Simulation summary

Crystal	Symmetry	System	Theory	Result
PdFeCa₂O₆	C2/m, No. 12	-	r²SCAN+U	C11 259 GPa; C12 85.7 GPa; C13 130 GPa; C22 234 GPa; C23 121 GPa; C33 269 GPa
CuAl2-type iron digermanide	-	point defect In(Ge), 1 of 16 replaced	LDA	mean density of states in a window of roughly ±0.4 eV centred on E_F 0.603 states/eV per atom; spin polarization near E_F -27.72 %; highest spin moment of any atom 1.267 μB
NaCsPH	P3m1, No. 156	-	HSE06	calculated direct gap E_g,dir 2.009 eV
Pd₅Sr₆	Immm, No. 71	-	r2SCAN	Fermi-level density of states 0.30 per eV per atom
C₈H₁₁Cl₃CuN₄O₃	P-1, No. 2	-	r²SCAN+rVV10	calculated lowest direct bandgap 1.58 eV
CuHfSc₂	P4/mmm, No. 123	-	PBEsol	θ_D from the mean sound velocity 306.8 K
RhNiY	P-6m2, No. 187	-	PBEsol	frequency of the lowest Γ-point optical mode (negative values denote imaginary frequencies) 129.7 cm⁻¹
BaCaMnS3	Pnma	-	r2SCAN	E_f -1.96 eV atom⁻¹